Computed values

Calculations on orthorhombic Ge2Si7C in Imm2, #44 (+1.5% shear strain between [010] and [100]) with HSE06 yield a calculated electronic band gap of 0.48 eV.
Calculations on orthorhombic AgTiO(PO4) in Pna21, #33 with HSE06 yield a calculated electronic band gap of 4.15 eV.
Calculations on orthorhombic MoRhCu in Imm2, #44 with WC yield a calculated electronic band gap of 0.00 eV.
Calculations on Hf3ZrSe3Te5 in P3m1 (at 2 GPa) with r²SCAN+rVV10 yield a calculated electronic band gap of 0.00 eV.